Simulation summary

r2SCAN + spin-orbit coupling gives barbosalite (Fe₃P₂O₁₀H₂) a magnetic anisotropy constant of 0.26 MJ/m³ and a magnetic anisotropy energy of 0.098 meV per magnetic atom.

r2SCAN + spin-orbit coupling gives triclinic C₁₉H₁₁Cl₂MnN₃ (P1̄) a magnetic anisotropy constant of 0.056 MJ/m³, a magnetic anisotropy energy of 0.14 meV per magnetic atom and a spin magnetisation of 0.15 T.

r2SCAN + spin-orbit coupling gives triclinic MnK₄O₄ (P1̄) a magnetic anisotropy constant of 0.025 MJ/m³, a magnetic anisotropy energy of 0.025 meV per magnetic atom and a spin magnetisation of 0.21 T.

r2SCAN + spin-orbit coupling gives monoclinic Cr₂OSe (P2₁/m) a magnetic anisotropy constant of 0.79 MJ/m³ and a magnetic anisotropy energy of 0.15 meV per magnetic atom.

As measured, Fe7Se8 (NiAs type) has a saturation magnetisation of 0.088 T. As measured, Fe7Se8 (hexagonal) has a magnetic anisotropy constant of 0.25 MJ/m³ (280 K, K1). r2SCAN + spin-orbit coupling predicts that 3c-Fe₇Se₈ has a magnetic anisotropy constant of -0.82 MJ/m³, a magnetic anisotropy energy of -0.20 meV per magnetic atom and a spin magnetisation of 0.17 T.

r2SCAN + spin-orbit coupling gives tetragonal Mn₂ScYSi₂ (P4mm) a magnetic anisotropy constant of 0.28 MJ/m³ and a magnetic anisotropy energy of 0.096 meV per magnetic atom.

r2SCAN + spin-orbit coupling predicts that tetragonal PtRuNi₆ (P4/mmm) has a magnetic anisotropy constant of 2.82 MJ/m³, a magnetic anisotropy energy of 0.24 meV per magnetic atom, a magnetic anisotropy field of 7.9 T, a magnetic hardness parameter of 2.09, a bound on the energy product of 162 kJ/m³ and a spin magnetisation of 0.90 T.

r2SCAN + spin-orbit coupling predicts that monoclinic Mn₂LiKSi₄O₁₂ (C2/m) has a magnetic anisotropy constant of 0.86 MJ/m³ and a magnetic anisotropy energy of 0.64 meV per magnetic atom.

r2SCAN + spin-orbit coupling predicts that orthorhombic FeWSi (Pnma) has a magnetic anisotropy constant of 5.04 MJ/m³ and a magnetic anisotropy energy of 1.2 meV per magnetic atom.

r2SCAN + spin-orbit coupling gives Ni2PtGa (P4/mmm) a magnetic anisotropy constant of 1.99 MJ/m³, a magnetic anisotropy energy of 0.31 meV per magnetic atom, a magnetic anisotropy field of 22 T, a magnetic hardness parameter of 7.03, a bound on the energy product of 10 kJ/m³ and a spin magnetisation of 0.23 T.

r2SCAN + spin-orbit coupling gives monoclinic Pt₆PdCo₂ (C2/m) a magnetic anisotropy constant of 1.37 MJ/m³, a magnetic anisotropy energy of 0.56 meV per magnetic atom, a magnetic anisotropy field of 6.0 T, a magnetic hardness parameter of 2.28, a bound on the energy product of 66 kJ/m³ and a spin magnetisation of 0.58 T.

r2SCAN + spin-orbit coupling predicts that rhombohedral Pt₂PdCo (R3m) has a magnetic anisotropy constant of 5.56 MJ/m³, a magnetic anisotropy energy of 2.0 meV per magnetic atom, a magnetic anisotropy field of 21 T, a magnetic hardness parameter of 4.06, a bound on the energy product of 84 kJ/m³ and a spin magnetisation of 0.65 T.

r2SCAN + spin-orbit coupling gives monoclinic FeCo₅O₁₂ (C2/m) a magnetic anisotropy constant of 0.20 MJ/m³, a magnetic anisotropy energy of 0.044 meV per magnetic atom and a spin magnetisation of 0.19 T.

r2SCAN + spin-orbit coupling gives cubic AlIrFeNb (F4̄3m) a magnetic anisotropy constant of -2.96 MJ/m³ and a magnetic anisotropy energy of -1.1 meV per magnetic atom.

r2SCAN + spin-orbit coupling gives triclinic Pd₂Rh₂Ni₅ (P1̄) a magnetic anisotropy constant of 0.67 MJ/m³, a magnetic anisotropy energy of 0.067 meV per magnetic atom, a magnetic anisotropy field of 2.4 T, a magnetic hardness parameter of 1.32, a bound on the energy product of 96 kJ/m³ and a spin magnetisation of 0.70 T.

r2SCAN + spin-orbit coupling gives rhombohedral Co₈FeHf₃ (R3m) a magnetic anisotropy constant of 0.75 MJ/m³, a magnetic anisotropy energy of 0.082 meV per magnetic atom, a magnetic anisotropy field of 2.0 T, a magnetic hardness parameter of 1.01, a bound on the energy product of 183 kJ/m³ and a spin magnetisation of 0.96 T.

r2SCAN + spin-orbit coupling gives tetragonal TaInMnO₆ (P4₂nm) a magnetic anisotropy constant of -0.12 MJ/m³ and a magnetic anisotropy energy of -0.076 meV per magnetic atom.

r2SCAN + spin-orbit coupling predicts that KRuCl6 (R-3) has a magnetic anisotropy constant of 0.30 MJ/m³ and a magnetic anisotropy energy of 0.37 meV per magnetic atom.